Measurements on Fe2O3 (corundum, R-3c) find a smallest direct gap of 2.58 eV (photoelectrochemical spectral response). When Rh2O3(II)-type Fe2O3 is calculated with HSE, the theoretical least direct gap is 3.19 eV.
When monoclinic C14H6AgN7O3 (space group Cm) is calculated with HSE, the theoretical least direct gap is 3.05 eV and the theoretical band gap with spin-orbit coupling is 2.80 eV.
We ran r²SCAN on tetragonal TiTa3Nb4 (space group P4/mmm) and found that its resistivity times mean free path along worst axis is 5.08 ×10⁻¹⁶ Ω m² and its spin polarisation of current is 13 %.
We ran r²SCAN on a film of PdCoO2 on GaN(0001) and found that its interface energy is -1.64 J/m².
When the (010) surface of BaAgVTe3 (space group P21/m) (8.5 Å film) is calculated with HISS, the surface ionization energy is 5.14 eV.
When orthorhombic Ba2ZnGa2 (space group Immm) is calculated with r²SCAN, the states at the Fermi level per eV per atom of its element (Ba 5d) is 0.64, the states at the Fermi level per eV per atom of its element (Zn 3d) is 0.012, the states at the Fermi level per eV per atom of its element (Ga 4s) is 0.017 and the states at the Fermi level per eV per atom of its element (Ga 4p) is 0.57.
We ran r²SCAN on tetragonal PdGaCrO6 (space group P42nm) and found that its Neel temperature is 21 K, its mean field temperature is 29 K, its Curie Weiss temperature is -0.38 K, its magnon bandwidth is 26 meV, its fastest magnon speed is 4.4 km/s and its slowest magnon speed is 3.4 km/s.
When orthorhombic RuRe2O6 (space group Pbcn) is calculated with r²SCAN (remark: the magnetic order is undecided), the net magnetic moment is 0.06 μB/atom.
When a BiITe/SnSe2 heterobilayer is calculated with HSE06 with r²SCAN's spin-orbit shift, the theoretical lower sheet's gap is 1.45 eV.
We ran r²SCAN+DMFT at 600 K with a fixed double counting on cubic TiPdAuIn (space group F-43m) (double counting: fixed, bands: r2scan, kelvin: 600) and found that its magnetic ions' share of the states at the poorer edge of the gap by DMFT, taken as 0 if there is no gap or a wide band sets it is 0.00 %.
When monoclinic NaScB2O5 (space group P21/c) is calculated with r²SCAN, the elastic constant (C11) is 153 GPa, the elastic constant (C12) is 52.6 GPa, the elastic constant (C13) is 38.5 GPa, the elastic constant (C22) is 152 GPa, the elastic constant (C23) is 35.9 GPa and the elastic constant (C33) is 101 GPa.
When a sheet of Cu2Te (space group Cmcm) (1 layer) is calculated with rVV10, the work function is 4.45 eV.
When tetragonal Tl2CaCuCl6 (space group P4/mmm) is calculated with r²SCAN+rVV10, the states at Fermi level with spin-orbit coupling is 0.08 per eV per atom.
We ran HSE on AgCuZnGeTe4 (space group I-4) (+1.5% biaxial strain in the (001) plane) and found that its energy relative to the unstrained cell is 2.264 meV/atom and its mean in-plane stress, positive in tension is 0.827 GPa.
When tetragonal Sr2Pd3AgSn4 (space group P-4m2) is calculated with r²SCAN, the mean Bader basin volume (Sr) is 19.9 Å³, the mean Bader basin volume (Pd) is 24.7 Å³, the mean Bader basin volume (Ag) is 22.8 Å³ and the mean Bader basin volume (Sn) is 25.1 Å³.
When a (11-20) slab of trigonal BaInBi (space group P3m1) is calculated with r²SCAN (remark: on (11−20), next to Ba and In), the barrier to splitting adsorbed CO2 in r2SCAN is 1.14 eV, the barrier to splitting gaseous CO2 in r2SCAN is 0.36 eV and the transition-state energy for splitting CO2 in r2SCAN is 0.36 eV.